Calculated properties

| Formula | Space group | Functional | Result |
|---|---|---|---|
| Ba3Fe2AlO9 | P-3m1 | r2SCAN | mean-field transition temperature T_MF 520 K; Weiss temperature 520 K; spin wave (SW) bandwidth W_SW 154 meV |
| RbVBr₃ | P3̄c1 | r2SCAN+U+rVV10 | mean-field transition temperature T_MF 384 K; Weiss temperature -402 K |
| V₄GaGeN₂ | P6̄m2 | r2SCAN | mean-field transition temperature T_MF 377 K; spin wave (SW) bandwidth W_SW 367 meV |